Calculated properties

[r²SCAN] Sc5Zn4Al (P4/mmm): lightness (L*) = 77, redness (a*) = 2, b* value = 3, CIELAB chroma C* = 3
[r2SCAN+rVV10] Rb2ZrBi2 (Ibam): hull distance = 15 meV atom⁻¹, cohesive energy per atom = 3.02 eV atom⁻¹, calculated density = 5.07 g cm⁻³, ΔE_f with SOC = -0.465 eV atom⁻¹
[r²SCAN] Lu2MnS4 (Fd-3m): occupied S 3p band center relative to the valence band maximum = -2.27 eV
[r²SCAN] TiSn2 (Fddd): bulk elastic modulus = 72 GPa
[r²SCAN] InCr5S8 (P1): elastic stiffness C11 = 126 GPa, elastic stiffness C12 = 33.0 GPa, elastic stiffness C13 = 35.7 GPa, elastic stiffness C22 = 90.3 GPa, elastic stiffness C23 = 39.7 GPa, elastic stiffness C33 = 120 GPa
[r2SCAN+U] CsCe₂Cl₆ (P-31m): net magnetic moment μ = 0.33 μB per atom
[r²SCAN] AuGaSn₃ (C2/c): (ρλ)_max (worst transport axis) = 21.6 ×10⁻¹⁶ Ω m²
[r²SCAN] NiPd₁₄Zn (Amm2): density of states at the Fermi level = 1.02 per eV per atom
[r²SCAN] Sc₄ZnGeC₂ (P-6m2): (ρλ)_max (worst transport axis) = 289 ×10⁻¹⁶ Ω m², transport spin polarization = -11 %
[r2SCAN with HSE06 band edges] PbTiO3 (C2/c), Cl on O's site, site 8f at 0.14 0.22 0.85: zero-phonon line (ZPL) for hole capture at q = 0 = 3.10 eV, relaxation energy for hole capture in charge state 0 = 0.84 eV, average phonon energy for hole capture in charge state 0 = 65 meV, lower limit on the Huang–Rhys factor for hole capture by a center of charge 0 = 12.8, classical hole capture barrier from the configuration coordinate diagram (initial charge 0) = 1.53 eV, emission peak energy for radiative hole capture in charge state 0 = 2.26 eV
[r²SCAN] HfRh₆Zn₅ (Cmmm): elastic stiffness C11 = 316 GPa, elastic stiffness C12 = 111 GPa, elastic stiffness C13 = 158 GPa, elastic stiffness C22 = 321 GPa, elastic stiffness C23 = 157 GPa, elastic stiffness C33 = 276 GPa
[LDA] Y₃RhPd₂Ga₃ (P-62m) (remark: doubtful: it includes the strain energy of another functional's geometry): formation energy from the elements = -0.91 eV atom⁻¹
[r2SCAN with HSE06 band edges] HfS2 (Fd-3m), Eu on Hf's site, in the growth that favours it most (remark: further charges may be stable): formation energy at the VBM for charge state 0 = 1.87 eV, formation energy at the VBM for charge state -1 = 2.25 eV, formation energy at the VBM for charge state -2 = 3.55 eV
[r2SCAN+rVV10] C9H6O4Zn (P21/c): energy separation between the two highest valence bands = 0.00 eV
[r2SCAN + spin-orbit coupling] Rb₄H₂ClF (P2/m): SOC-induced valence-band spin splitting = 0.00 meV, k-linear spin-splitting coefficient of the valence band = 0.00 eV Å, conduction-band spin splitting = 0.00 meV, conduction-band spin-splitting coefficient α = 0.00 eV Å
[HSE06] C12H8Br2N4Ni (P-1): calculated band gap = 2.88 eV
[r²SCAN] Ta2RuPdSn2 (I-42d): effective mass of electrons = 0.89 m_0
[r2SCAN + spin-orbit coupling] Sr₄As₂O (I4/mmm), electron transport: thermopower S with 1e+18 carriers/cm³ at room temperature = -357 μV/K, thermopower S with 1e+19 carriers/cm³ at room temperature = -172 μV/K, thermopower S with 1e+20 carriers/cm³ at room temperature = -51 μV/K
[r2SCAN with HSE06 band edges] Cu2CdGeSe2S2 (Fmm2), Nd on Cd's site, in the growth that favours it most: formation energy for E_F in the middle of the band gap = 1.31 eV
[r2SCAN + spin-orbit coupling] BaCd(SO₄)₂ (C2/m): SOC-induced valence-band spin splitting = 0.00 meV, k-linear spin-splitting coefficient of the valence band = 0.00 eV Å, conduction-band spin splitting = 0.00 meV, conduction-band spin-splitting coefficient α = 0.00 eV Å
[HSE06] permanganate of potash (210) surface (Pnma), outermost layer O, subsurface O and KMnO₂, from the bulk band edges: surface electron affinity = 5.62 eV
[r²SCAN] Rb₂CuAuC₄ (P4/mmm), 3 + 3 superlattice: calculated density = 3.894 g cm⁻³, ⟨d_NN⟩ = 1.906 angstrom, lattice parameter a = 4.498 angstrom, lattice parameter c = 30.32 angstrom, average distance from Au to its 2 nearest neighbors = 1.977 angstrom, average distance from Cu to its 2 nearest neighbors = 1.833 angstrom
[r²SCAN] ZrSi₂/Si(110) metal-semiconductor junction, with Be segregation: interfacial energy = 1.24 J m⁻²
[r2SCAN+rVV10] alpha-molybdic anhydride (Pnma): specific heat at constant volume at 298 K = 0.498 J g⁻¹ K⁻¹